{"compound": "W0.25Mo0.75Te2/WTe2 van der Waals heterostructure", "method": "r2SCAN+rVV10 with HSE06 band edges", "conduction band offset ΔE_c (positive if lower in WTe2) [eV]": -0.0513}